Within DFT (PBE), Ru2FeSn (Fm-3m) (remark: doubtful) is found to have a cell volume (16 atoms) of 241.4 Å³.
Within DFT (r2SCAN), Mg3Au (P6_3cm, #185) is found to have a unit cell volume of 474.2 Å³ and a number of formula units Z of 6.
AgCu3Ni2Sn2 (R-3m, #166) was studied in DFT (r2SCAN), where its conventional cell volume (hexagonal axes) equals 341.4 Å³, its number of atoms in the cell equals 24 and its volume per atom equals 14.22 Å³.
Within DFT (PBEsol), SrCaIr2O6 (C2/m, #12) (remark: doubtful) is found to have a unit cell volume of 463.6 Å³ and a number of formula units Z of 4.
Ni3Ga2Al (P-6m2, #187) was studied in DFT (r2SCAN), where its cell volume V equals 82.98 Å³ and its number of atoms in the cell equals 6.
Within DFT-LDA, bcc Mo is found to have a conventional cell volume (2 atoms) of 30.20 Å³ and a volume per atom of 15.10 Å³.
Fe2ScSbS5 (P2_1/c, #14) was studied in r²SCAN+rVV10, where its cell volume V (36 atoms) equals 692.6 Å³ and its volume per atom equals 19.24 Å³.
Within SevenNet-0 (machine-learned potential), FeCo4 (I4/m, #87) is found to have a volume of the unit cell of 110.3 Å³ and a number of atoms in the cell of 10.
Within MACE-MPA-0 (machine-learned potential), Sc3Hf2ZrRu3Ir3 (Imm2, #44) is found to have a cell volume of 408.4 Å³, a number of formula units Z of 2 and a volume per atom of 17.02 Å³.
Within DFT (PBEsol), Zr3Cr4Ge4 (I4/mmm, #139) is found to have a unit cell volume of 347.4 Å³, a number of formula units Z of 2 and a volume per atom of 15.79 Å³.
Rb2NaTeH (P4/mmm) was studied in DFT (PBEsol), where its unit cell volume (5 atoms) equals 151.7 Å³.
Within DFT (PBEsol), KNaPdSe2 (Cmc2_1, #36) is found to have a conventional cell volume of 491.6 Å³, a number of atoms in the cell of 20 and a volume per atom of 24.58 Å³.
Ir2PtNi (I-4m2, #119) was studied in hybrid DFT (HSE06), where its cell volume (Z = 2) equals 107.4 Å³ and its volume per atom equals 13.42 Å³.
Mn3Pt2Fe3 (R-3m) was studied in hybrid DFT (HSE06) (remark: not the ground state), where its unit cell volume (hexagonal axes, 24 atoms) equals 354.8 Å³.
Ra2YPO6 (Fm-3m, #225) was studied in BEEF-vdW, where its unit cell volume equals 553.5 Å³ and its number of atoms in the cell equals 40.
Co3Pd (C2/m, #12) was studied in EAM (force field), where its volume of the unit cell (Z = 4) equals 196.2 Å³.
Bi2Sn3As6 (R3m, #160) was studied in MACE-MPA-0 (machine-learned potential), where its unit cell volume (hexagonal axes, Z = 3) equals 855.0 Å³ and its volume per atom equals 25.91 Å³.
Within HSE06+D3(BJ), C20H16Cl4Cu4P4 (P-1, #2) is found to have a unit cell volume of 592.6 Å³ and a number of atoms in the cell of 48.
Within PET-MAD-S 1.6 (machine-learned potential), Ga4Al2Sb2PN3 (Pm, #6) is found to have a volume of the unit cell (Z = 1) of 223.3 Å³.
Within PET-MAD-S 1.6 (machine-learned potential), ordered Hf0.375Ti0.625Si (Pm, #6) is found to have a conventional cell volume of 250.5 Å³, a number of atoms in the cell of 16 and a volume per atom of 15.66 Å³.
Within r²SCAN+U, Li2CoSiO4 (Pmn21) is found to have a unit cell volume of 162.2 Å³ and a number of formula units Z of 2.
Within DFT-LDA, HfTi2O (Cmmm, #65) is found to have a volume of the conventional unit cell (8 atoms) of 109.8 Å³.
C10H4N2S6 (P-1, #2) was studied in r²SCAN+rVV10, where its unit cell volume equals 607.6 Å³ and its number of atoms in the cell equals 44.
Within PBE+U, Mn2AlF9 (C2/c, #15) is found to have a unit cell volume of 705.1 Å³, a number of atoms in the cell of 48 and a volume per atom of 14.69 Å³.
Within DFT (PBEsol), Mg2STe (P3m1, #156) is found to have a unit cell volume of 110.0 Å³, a number of formula units Z of 1 and a volume per atom of 27.50 Å³.
Within DFT (PBEsol), CsLiTeBr4Cl2 (C2) is found to have a volume of the unit cell of 644.6 Å³ and a number of atoms in the cell of 18.
BaAl3 (R-3m, #166) was studied in DFT (r2SCAN), where its cell volume V (hexagonal axes, 36 atoms) equals 853.9 Å³ and its volume per atom equals 23.72 Å³.
KHgCl3 (Pnma, #62) was studied in r²SCAN+rVV10, where its cell volume equals 520.0 Å³ and its number of atoms in the cell equals 20.
NbCo6Al5 (Cmmm, #65) was studied in DFT (r2SCAN) (remark: doubtful), where its volume of the conventional unit cell equals 286.8 Å³ and its number of formula units Z equals 2.
LiAuAsCl (Pmmn, #59) was studied in DFT (PBEsol), where its unit cell volume equals 157.1 Å³, its number of formula units Z equals 2 and its volume per atom equals 19.64 Å³.
FeRhPdNi (Pmmm, #47) was studied in DFT (PBE), where its volume of the unit cell equals 53.05 Å³ and its number of atoms in the cell equals 4.
Within DFT (r2SCAN), SrZn2GaGe (I4mm, #107) is found to have a conventional cell volume (Z = 2) of 200.2 Å³.